First-principles data

Task: estimate the r2SCAN+rVV10 result for the Ta-Nb-Ru-Cu compound TaNbRuCu [P2/m, #10].
Answer: density of states N(E) averaged over approximately E_F ± 0.2 eV 0.685 states/eV per atom and mean magnitude of the group velocity on the Fermi surface 4.925 10⁵ m/s

Q: What does LDA give for Al2 As1 Sb1 [P4/mmm, #123] (+2.4% axial strain along [110] at fixed cross-section)?
A: The density of states N(E) averaged over approximately E_F ± 0.2 eV is 0.527 states/eV per atom and the mean magnitude of the group velocity on the Fermi surface is 6.198 10⁵ m/s.

Task: estimate the HISS result for Ti2Co3NiSi4 [C222].
Answer: density of states N(E) averaged over approximately E_F ± 0.2 eV 0.331 states/eV per atom

Q: What does mBEEF give for a (0 0 1) slab of Ti-Nb-Pd compound Ti2NbPd8 [C2/m, #12] (film thickness 12.0 Å)?
A: The density of states N(E) averaged over approximately E_F ± 0.2 eV is 0.557 states/eV per atom.

Q: What does HSE06 give for Ni5Ag2Sn [I4/mmm]?
A: The density of states N(E) averaged over approximately E_F ± 0.2 eV is 0.293 states/eV per atom.

Q: What does r2SCAN give for molybdenum diarsenide [C2/m, #12] (biaxially strained by +2% in the (010) plane)?
A: The density of states N(E) averaged over approximately E_F ± 0.2 eV is 0.336 states/eV per atom, the strain-induced change in total energy is 13.33 meV per atom and the direction-averaged in-plane stress σ_ip (positive for tension) is 6.163 GPa.

Task: estimate the PBEsol result for La3AuN3 [P4/mmm].
Answer: density of states N(E) averaged over approximately E_F ± 0.2 eV 0.265 states/eV per atom, polycrystalline shear modulus in the Voigt-Reuss-Hill approximation 66.99 GPa, Hill-averaged Young's modulus 171.4 GPa, elastic stiffness coefficient c11 201.0 GPa, elastic stiffness coefficient c12 91.47 GPa and elastic stiffness coefficient c13 71.78 GPa

Q: What does r2SCAN give for the zirconium vanadium nitride Zr3VN4 [Pmm2, #25]?
A: The density of states N(E) averaged over approximately E_F ± 0.2 eV is 0.479 states/eV per atom.